1. Mg2InPN4 in Pmn21: r²SCAN largest Pockels coefficient 0.72 pm/V, largest n3r 7.37 pm/V, largest n3r over the permittivity along the field 0.74 pm/V
2. AgTaP₂O₆(P₂O₇) in #19: r²SCAN largest Pockels coefficient 1.21 pm/V, largest n3r 6.30 pm/V, largest n3r over the permittivity along the field 0.76 pm/V
3. Al₂GeO₄ in #40: r²SCAN largest Pockels coefficient 2.99 pm/V, largest n3r 17.2 pm/V, largest n3r over the permittivity along the field 1.99 pm/V
4. Mg2ZnO3 in Cmc21: r²SCAN largest Pockels coefficient 3.18 pm/V, largest n3r 18.5 pm/V, largest n3r over the permittivity along the field 2.53 pm/V
5. ordered Mg₀.₅Cd₀.₅S in #160: r²SCAN largest Pockels coefficient 2.13 pm/V, largest n3r 20.6 pm/V, largest n3r over the permittivity along the field 2.74 pm/V
6. YWN₃ in #40: r²SCAN largest Pockels coefficient 3.14 pm/V, largest n3r 51.3 pm/V, largest n3r over the permittivity along the field 2.70 pm/V
7. Zn₂TiON₂ in #36: r²SCAN largest Pockels coefficient 4.35 pm/V, largest n3r 54.1 pm/V, largest n3r over the permittivity along the field 4.82 pm/V
8. Sr₄Mg₃F₁₄ in #189: r²SCAN largest Pockels coefficient 0.53 pm/V, largest n3r 1.69 pm/V, largest n3r over the permittivity along the field 0.15 pm/V